Computed values

| Crystal | Space group | Functional | Result |
|---|---|---|---|
| CCaFO3Rb | P-62m, No. 189 | DFT (r2SCAN) | constant-volume heat capacity (Cv, 50 K) 42.0 J/(mol K); constant-volume heat capacity (Cv, 100 K) 78.4 J/(mol K); constant-volume heat capacity (Cv, 200 K) 110.6 J/(mol K); constant-volume heat capacity (Cv, 298 K) 126.7 J/(mol K); constant-volume heat capacity (Cv, 600 K) 152.6 J/(mol K); constant-volume heat capacity (Cv, 1000 K) 165.2 J/(mol K) |
| Sc6Fe2Pt | Immm | DFT (r2SCAN) | energy above hull (E_hull) 86 meV atom⁻¹; cohesive energy (E_coh) 4.67 eV per atom; electronic density of states at the Fermi level N(EF) 0.93 per eV per atom; bare electronic specific heat coefficient γ 19.71 mJ/(mol K²); calculated density 5.46 g/cm^3; formation enthalpy with spin-orbit coupling -0.317 eV per atom |
| Ge2Pt2Zn3 | P6_3/mmc, No. 194 | DFT (r2SCAN) | energy above hull (E_hull) 53 meV atom⁻¹; cohesive energy (E_coh) 3.71 eV per atom; electronic density of states at the Fermi level N(EF) 0.25 per eV per atom; bare electronic specific heat coefficient γ 4.13 mJ/(mol K²); calculated density 10.5 g/cm^3; formation enthalpy with spin-orbit coupling -0.341 eV per atom |
| Al2GeSe | I-42d, No. 122 | DFT (r2SCAN) | constant-volume heat capacity (Cv, 50 K) 23.6 J/(mol K); constant-volume heat capacity (Cv, 100 K) 51.2 J/(mol K); constant-volume heat capacity (Cv, 200 K) 79.6 J/(mol K); constant-volume heat capacity (Cv, 298 K) 89.6 J/(mol K); constant-volume heat capacity (Cv, 600 K) 96.8 J/(mol K); constant-volume heat capacity (Cv, 1000 K) 98.8 J/(mol K) |
| Ga2PPd8 | C2/m, No. 12 | DFT (r2SCAN) | energy above hull (E_hull) 24 meV atom⁻¹; cohesive energy (E_coh) 4.34 eV per atom; electronic density of states at the Fermi level N(EF) 0.30 per eV per atom; bare electronic specific heat coefficient γ 7.7 mJ/(mol K²); calculated density 10.39 g/cm^3 |
| C18CuK17N18O18 | C2, No. 5 | a learned potential, harmonic, at constant volume, without any electrons' part, on a structure that the potential relaxed and DFT didn't | harmonic heat capacity at 298 K by a learned potential 1087 J/(mol K) |
| CoLaMnP2 | I-4m2, No. 119 | DFT (r2SCAN) | energy above hull (E_hull) 133 meV atom⁻¹; cohesive energy (E_coh) 4.71 eV per atom; electronic density of states at the Fermi level N(EF) 0.54 per eV per atom; bare electronic specific heat coefficient γ 6.40 mJ/(mol K²); calculated density 6.16 g/cm^3 |
| IrPtSi | F-43m, No. 216 | DFT (r2SCAN) | energy above hull (E_hull) 0.0 meV atom⁻¹; cohesive energy (E_coh) 6.56 eV per atom; electronic density of states at the Fermi level N(EF) 0.28 per eV per atom; bare electronic specific heat coefficient γ 1.98 mJ/(mol K²); calculated density 15.4 g/cm^3; formation enthalpy with spin-orbit coupling -0.700 eV per atom |